DFT results

crystal & space group & method & remark & result \\
\hline
Sb2O2Te & I4/mmm, #139 & rMS-RPBEl & - & volume of the unit cell (Z = 2) 186.4 Å³ \\
CaAl2Si2 & P-3m1 & DFT-LDA & - & volume of the unit cell (Z = 1) 100.5 Å³ \\
BPON2 & Cc & r²SCAN & - & volume of the unit cell 171.8 Å³; number of formula units Z 4 \\
Bi2IrO7 & Pc & r2SCAN+rVV10 & - & volume of the unit cell (Z = 2) 250.8 Å³ \\
HgMnBa2S4 & P4/mmm, #123 & GGA-PBE & - & volume of the unit cell (Z = 1) 240.9 Å³ \\
TiO7N2 & C2/c, #15 & r2SCAN+rVV10 & - & volume of the unit cell 532.0 Å³; number of atoms in the cell 40; volume per atom 13.30 Å³ \\
H2InFeSe4 & Pm, #6 & DFT-LDA & - & volume of the unit cell (Z = 1) 150.7 Å³; volume per atom 18.84 Å³ \\
ordered Sn0.25Si0.75 & R3m, #160 & MACE-MPA-0 (machine-learned potential) & - & volume of the unit cell (hexagonal axes, 12 atoms) 287.6 Å³ \\
Hf3Te2 & I4/mmm & rev-vdW-DF2 & - & volume of the unit cell 253.1 Å³; number of formula units Z 2 \\
AlPGeS & P3m1, #156 & rev-vdW-DF2 & - & volume of the unit cell (Z = 1) 88.06 Å³ \\
Be3Hg2S4Se & I-4m2, #119 & GGA-PBEsol & - & volume of the unit cell (Z = 2) 373.4 Å³; volume per atom 18.67 Å³ \\
Cr2TaZrC4 & R-3m, #166 & r²SCAN & doubtful & volume of the unit cell (hexagonal axes) 254.1 Å³; number of atoms in the cell 24; volume per atom 10.59 Å³ \\
Hf2P2Se & P-3m1 & GGA-PBEsol & - & volume of the unit cell (Z = 1) 98.24 Å³ \\
GaN & P42/mnm, #136 & PET-OMAD-S (machine-learned potential) & - & volume of the unit cell (Z = 4) 95.30 Å³; volume per atom 11.91 Å³ \\
NbZrSrBaO6 & P4mm, #99 & r²SCAN & - & volume of the unit cell 140.3 Å³; number of formula units Z 1 \\
PdScGd & P-62m, #189 & GGA-PBE & - & volume of the unit cell 212.4 Å³; number of formula units Z 3 \\
Ba2TeI2 & P-3m1, #164 & r2SCAN+rVV10 & - & volume of the unit cell 236.6 Å³; number of atoms in the cell 5 \\
HgCdS2 & Cm, #8 & vdW-DF-cx & - & volume of the unit cell 410.5 Å³; number of formula units Z 4; volume per atom 25.66 Å³ \\
Ti2ZnMgO6 & R3, #146 & HSE & - & volume of the unit cell (hexagonal axes) 307.9 Å³; number of formula units Z 3; volume per atom 10.26 Å³ \\
HfTe4 & P4/mcc, #124 & vdW-DF-cx & - & volume of the unit cell (Z = 2) 311.3 Å³; volume per atom 31.13 Å³ \\
Sc5Zn6N9 & R-3m, #166 & r²SCAN & - & volume of the unit cell (hexagonal axes) 687.6 Å³; number of formula units Z 3 \\
Ta3YO9 & P21/m, #11 & r²SCAN & - & volume of the unit cell (Z = 2) 303.7 Å³ \\
Ta4Mn & I4/m & HSE & - & volume of the unit cell (10 atoms) 166.6 Å³; volume per atom 16.66 Å³ \\
GeC & Iba2, #45 & GGA-PBEsol & - & volume of the unit cell 182.9 Å³; number of formula units Z 8; volume per atom 11.43 Å³ \\